Calculated properties

| compound | space group | method | result |
|---|---|---|---|
| NbCu2 | Fd-3m | DFT (PBEsol) | volume of the conventional unit cell (24 atoms) 320.3 Å³ |
| HfV3Si2C6 | P3m1 | DFT (PBEsol) | unit cell volume (Z = 1) 139.1 Å³; volume per atom 11.59 Å³ |